Computed values

Cu1−xAux (x = 0.254) (No. 225), disordered solid solution
functional: DFT-r2SCAN
average first-neighbour Cu–Cu interatomic distance: 2.62 Å
avg. NN spacing (Cu–Au): 2.68 Å
average first-neighbour Au–Au interatomic distance: 2.80 Å

CdxZn1−xSe (x = 0.364) (No. 186), disordered solid solution
functional: r2SCAN+rVV10
avg. NN spacing (Cd–Se): 2.62 Å
avg. NN spacing (Zn–Se): 2.46 Å

LaPd2Ga1.5Sb0.5 (No. 129), disordered solid solution
functional: DFT-r2SCAN
avg. NN spacing (Pd–Ga): 2.54 Å
avg. NN spacing (Pd–Sb): 2.69 Å

MgxMn1−xTe (x = 0.875) (No. 186), disordered solid solution
functional: r2SCAN+rVV10
avg. NN spacing (Mg–Te): 2.79 Å
avg. NN spacing (Mn–Te): 2.74 Å

ZnSe1−xSx (x = 0.636) (No. 216), disordered solid solution
functional: DFT-r2SCAN
avg. NN spacing (Zn–Se): 2.43 Å
avg. NN spacing (Zn–S): 2.34 Å

FexSc1−xF3 (x = 0.5) (No. 167), disordered solid solution
functional: r2SCAN+U
avg. NN spacing (Fe–F): 1.94 Å
avg. NN spacing (Sc–F): 2.01 Å

Ca4Ir0.75Pd0.25O6 (No. 167), disordered solid solution
functional: DFT-r2SCAN
avg. NN spacing (Ir–O): 2.03 Å
avg. NN spacing (Pd–O): 2.02 Å

CdS1−xSex (x = 0.636) (No. 186), disordered solid solution
functional: r2SCAN+rVV10
avg. NN spacing (Cd–S): 2.54 Å
avg. NN spacing (Cd–Se): 2.64 Å

Al3.75Co0.25C3 (No. 166), disordered solid solution
functional: DFT-r2SCAN
avg. NN spacing (Al–C): 2.05 Å
avg. NN spacing (Co–C): 2.06 Å

Al3.75Ir0.25C3 (No. 166), disordered solid solution
functional: DFT-r2SCAN
avg. NN spacing (Al–C): 2.06 Å
avg. NN spacing (Ir–C): 2.18 Å

Co1−xPtx (x = 0.508) (No. 225), disordered solid solution
functional: DFT-r2SCAN
average first-neighbour Co–Co interatomic distance: 2.62 Å
avg. NN spacing (Co–Pt): 2.67 Å
average first-neighbour Pt–Pt interatomic distance: 2.73 Å

ZnAl0.5Ga1.5O4 (Fd-3m), random alloy
functional: DFT-r2SCAN
avg. NN spacing (Al–O): 1.92 Å
avg. NN spacing (Ga–O): 1.99 Å

FexMn1−xPd (x = 0.5) (No. 123), disordered solid solution
functional: DFT-r2SCAN
average first-neighbour Fe–Fe interatomic distance: 2.72 Å
avg. NN spacing (Fe–Mn): 2.89 Å
avg. NN spacing (Fe–Pd): 2.69 Å
average first-neighbour Mn–Mn interatomic distance: 2.92 Å
avg. NN spacing (Mn–Pd): 2.68 Å

Ag3Sn0.25Sb0.75 (No. 59), disordered solid solution
functional: DFT-r2SCAN
avg. NN spacing (Ag–Sn): 3.00 Å
avg. NN spacing (Ag–Sb): 3.03 Å

CaxY1−xVO3 (x = 0.625) (No. 62), disordered solid solution
functional: r2SCAN+U
avg. NN spacing (Ca–O): 2.49 Å
avg. NN spacing (Y–O): 2.42 Å

LaVxFe1−xO3 (x = 0.5) (No. 14), disordered solid solution
functional: r2SCAN+U
avg. NN spacing (V–O): 2.01 Å
avg. NN spacing (Fe–O): 2.02 Å

Zr(Zn1−xVx)2 (x = 0.25) (No. 227), disordered solid solution
functional: DFT-r2SCAN
average first-neighbour Zn–Zn interatomic distance: 2.61 Å
avg. NN spacing (Zn–V): 2.64 Å
average first-neighbour V–V interatomic distance: 2.49 Å

NixCo1−xTa2O6 (x = 0.5) (No. 136), disordered solid solution
functional: r2SCAN+U
avg. NN spacing (Ni–O): 2.09 Å
avg. NN spacing (Co–O): 2.11 Å

Ta5Si0.75Ge2.25 (No. 140), disordered solid solution
functional: DFT-r2SCAN
avg. NN spacing (Ta–Si): 2.68 Å
avg. NN spacing (Ta–Ge): 2.71 Å
avg. NN spacing (Si–Ge): 2.48 Å
average first-neighbour Ge–Ge interatomic distance: 2.53 Å

Sc1.5In0.5Ge2O7 (C2/m), random alloy
functional: DFT-r2SCAN
avg. NN spacing (Sc–O): 2.13 Å
avg. NN spacing (In–O): 2.18 Å

Pd2Si0.476As0.524 (P-62m), random alloy
functional: DFT-r2SCAN
avg. NN spacing (Pd–Si): 2.55 Å
avg. NN spacing (Pd–As): 2.63 Å

CdxMg1−xCN2 (x = 0.633) (No. 166), disordered solid solution
functional: DFT-r2SCAN
avg. NN spacing (Cd–N): 2.37 Å
avg. NN spacing (Mg–N): 2.22 Å

MoxW1−xS2 (x = 0.359) (No. 160), disordered solid solution
functional: r2SCAN+rVV10
avg. NN spacing (Mo–S): 2.41 Å
avg. NN spacing (W–S): 2.40 Å

Mg2Si0.486Sn0.514 (No. 225), disordered solid solution
functional: DFT-r2SCAN
avg. NN spacing (Mg–Si): 2.79 Å
avg. NN spacing (Mg–Sn): 2.89 Å

MgxZn1−xSe (x = 0.25) (No. 186), disordered solid solution
functional: r2SCAN+rVV10
avg. NN spacing (Mg–Se): 2.55 Å
avg. NN spacing (Zn–Se): 2.45 Å

W1−xVx (x = 0.25) (No. 229), disordered solid solution
functional: DFT-r2SCAN
average first-neighbour W–W interatomic distance: 2.71 Å
avg. NN spacing (W–V): 2.69 Å
average first-neighbour V–V interatomic distance: 2.69 Å

FexMn1−xPt (x = 0.5) (No. 123), disordered solid solution
functional: DFT-r2SCAN
remark: One of its two starts of the spins gave no result, and may have been far lower, so its energies are only upper limits
average first-neighbour Fe–Fe interatomic distance: 2.83 Å
avg. NN spacing (Fe–Mn): 2.83 Å
avg. NN spacing (Fe–Pt): 2.68 Å
average first-neighbour Mn–Mn interatomic distance: 2.82 Å
avg. NN spacing (Mn–Pt): 2.70 Å